DFT results

TlPb$_2$BiO$_4$ (space group P4mm) by HSE06 with spin-orbit coupling → fraction of the CBM spin texture along a single axis (HSE06) 50 %, HSE06 spin-splitting energy ΔE at the CBM 137 meV, HSE06 band gap including spin-orbit coupling 1.54 eV, HSE06 spin splitting at the valence band maximum 20 meV, Rashba spin-orbit coupling parameter at the bottom of the conduction band in HSE06 1.11 eV Å, overall single-axis fraction of the CBM spin texture (HSE06) 50 %
MgZnSe2 (space group P3m1) by revPBE → elastic stiffness constant C$_{13}$ 29.31 GPa, elastic stiffness constant C$_{33}$ 78.88 GPa, elastic stiffness constant C$_{44}$ 16.06 GPa, Poisson's ratio (Voigt–Reuss–Hill average) 0.323, longitudinal sound velocity v$_l$ (polycrystalline) 4.253 km/s, speed of sound (shear waves, polycrystal) 2.173 km/s